r2SCAN+U gives cryolite-type Na3NiF6 a modulus of rigidity (G) of 27.2 GPa, a modulus of elasticity of 69.9 GPa, a Poisson's ratio ν of 0.29, a crystal density of 3.34 g/cm³, a bulk modulus −V(∂P/∂V) of 54.2 GPa and an AU of 0.38.